First-principles data

CsMnPO3F3 (P21, #4) by r²SCAN+U → maximum spin moment within an atomic sphere 3.26 Bohr magnetons, mean spin splitting ⟨ΔE_s⟩ of the filled bands (topmost 1 eV) 0.010 eV, average spin splitting within 1 eV above the conduction band minimum 0.002 eV, min E(other magnetic orders) − min E(altermagnetic orders) 0.2 meV per magnetic atom
Cs3LiNp3S8 (R-3m, #166) by r²SCAN+rVV10 → maximum spin moment within an atomic sphere 2.93 Bohr magnetons